r2SCAN meta-GGA gives Zr3Cu2Zn (space group P4/mmm) a volume dependence of the magnetic moment, ∂ln m/∂ln V of 3.34 and a bulk modulus of 118 GPa. r2SCAN meta-GGA gives VPt6Sn (space group P4/mmm, No. 123) a volume dependence of the magnetic moment, ∂ln m/∂ln V of 1.17 and a bulk modulus of 233 GPa.